1. AuAlTe₂ (I-42d): r²SCAN cell volume V (Z = 4) 480.2 Å³, volume per atom 30.01 Å³
2. ordered Ge₀.₅Si₃.₅C (Imm2): HSE cell volume V (20 atoms) 313.4 Å³, volume per atom 15.67 Å³
3. In₂SSe₂ (Immm): r²SCAN cell volume V 250.7 Å³, number of formula units Z 2
4. Pd2Zn3 (P-3m1): MACE-MPA-0 (machine-learned potential) cell volume V (5 atoms) 82.83 Å³
5. fcc elemental ruthenium: GGA-PBEsol cell volume V (4 atoms) 53.51 Å³
6. CoZr₄(AsO₄)₆ (Pc): r2SCAN+U cell volume V 1093 Å³, number of atoms in the cell 70, volume per atom 15.61 Å³
7. Mn₅Al₃ (Im-3m): r2SCAN+rVV10 cell volume V 222.7 Å³, number of formula units Z 2, volume per atom 13.92 Å³
8. NiZnGe (F-43m): r²SCAN cell volume V (Z = 4) 174.8 Å³, volume per atom 14.57 Å³
9. ZrNiPdGa (F-43m): r²SCAN cell volume V (Z = 4) 244.6 Å³
10. W₂B (tungsten hemiboride) (P4₂/mnm): r²SCAN cell volume V 79.98 Å³, number of atoms in the cell 6
11. ZrTiPd2 (P21/m): r²SCAN cell volume V 136.2 Å³, number of atoms in the cell 8
12. La₂PdCuGe₂ (P-6m2): TM cell volume V 131.9 Å³, number of formula units Z 1